Al2AsP (P-4m2), 4 + 4 superlattice; PET-OMAD-S (machine-learned potential); average κL at room temperature 33.55 W/m-K; lattice contribution to the thermal conductivity normal to the c axis at room temperature 38.89 W/m-K; lattice thermal conductivity parallel to c (300 K) 22.89 W/m-K; isotropic average of the lattice thermal conductivity tensor at room temperature in the absence of isotopic disorder 33.55 W/m-K
CdHgS2 (P-4m2); PET-MAD-S 1.6 (machine-learned potential); average κL at room temperature 1.023 W/m-K; lattice contribution to the thermal conductivity normal to the c axis at room temperature 1.179 W/m-K; lattice thermal conductivity parallel to c (300 K) 0.710 W/m-K; isotropic average of the lattice thermal conductivity tensor at room temperature in the absence of isotopic disorder 1.031 W/m-K